Computed values

Calculations on C16H12FeO2Se (P-1) with r²SCAN+rVV10 yield a nearest neighbours (H–C) of 1.08 Å, a nearest neighbours (C–O) of 1.15 Å, a nearest neighbours (C–C) of 1.22 Å, a nearest neighbours (Fe–C) of 1.74 Å and a nearest neighbours (C–Se) of 1.81 Å.

Calculations on AgTcO4Br (C2/m) with r2SCAN meta-GGA yield a nearest neighbours (Tc–O) of 1.68 Å, a nearest neighbours (Ag–O) of 2.16 Å and a nearest neighbours (Br–Br) of 2.57 Å.

With r²SCAN+U, we obtain for Na2AgCrCl6 (P21/c) a nearest neighbours (Cr–Cl) of 2.37 Å, a nearest neighbours (Ag–Cl) of 2.70 Å and a nearest neighbours (Na–Cl) of 2.80 Å.

With r2SCAN meta-GGA, we obtain for Ca3Co4Ga4 (I-43m) a nearest neighbours (Co–Ga) of 2.35 Å and a nearest neighbours (Ca–Ga) of 3.04 Å.